First-principles data

We ran r²SCAN on orthorhombic BeSiN₂ and found that its αV/3 at room temperature is 3.5 ppm/°C, its mean CLTE, 300 K to 1000 K is 5.9 ppm/°C, its full-QHA average linear expansion coefficient α at room temperature is 3.6 ppm/°C, its mean Gruneisen coefficient γ(300 K) is 0.96, its thermal pressure coefficient at room temperature is 2.4 MPa/K and its zero-point volume expansion is 1.06 % of volume.

We ran r²SCAN on hexagonal Ho-Pt-Sn compound HoPtSn (P-62m) and found that its αV/3 at room temperature is 10.9 ppm/°C, its mean CLTE, 300 K to 1000 K is 11.2 ppm/°C, its full-QHA average linear expansion coefficient α at room temperature is 11.7 ppm/°C, its electronic contribution to the CTE is 0.1 ppm/°C, its mean Gruneisen coefficient γ(300 K) is 2.07 and its thermal pressure coefficient at room temperature is 3.9 MPa/K.

We ran r²SCAN on cooperite (PtS) and found that its αV/3 at room temperature is 4.1 ppm/°C, its mean CLTE, 300 K to 1000 K is 4.8 ppm/°C, its full-QHA average linear expansion coefficient α at room temperature is 4.2 ppm/°C, its mean Gruneisen coefficient γ(300 K) is 0.87, its thermal pressure coefficient at room temperature is 1.7 MPa/K and its zero-point volume expansion is 0.36 % of volume.

We ran r²SCAN on monoclinic As3 Be2 P1 Si2 (C2) and found that its αV/3 at room temperature is 5.1 ppm/°C, its mean CLTE, 300 K to 1000 K is 6.6 ppm/°C, its full-QHA average linear expansion coefficient α at room temperature is 5.2 ppm/°C, its mean Gruneisen coefficient γ(300 K) is 0.73, its thermal pressure coefficient at room temperature is 1.3 MPa/K and its zero-point volume expansion is 0.68 % of volume.

When spinel CuIr₂S₄ is calculated with r²SCAN, the αV/3 at room temperature is 7.8 ppm/°C, the mean CLTE, 300 K to 1000 K is 8.7 ppm/°C, the full-QHA average linear expansion coefficient α at room temperature is 8.1 ppm/°C, the electronic contribution to the CTE is 0.2 ppm/°C, the mean Gruneisen coefficient γ(300 K) is 1.29 and the thermal pressure coefficient at room temperature is 2.8 MPa/K.

When BaAu2O4 (I41/a) is calculated with r²SCAN, the αV/3 at room temperature is 7.9 ppm/°C, the mean CLTE, 300 K to 1000 K is 8.9 ppm/°C, the full-QHA average linear expansion coefficient α at room temperature is 8.2 ppm/°C, the mean Gruneisen coefficient γ(300 K) is 1.06, the thermal pressure coefficient at room temperature is 2.3 MPa/K and the zero-point volume expansion is 0.56 % of volume.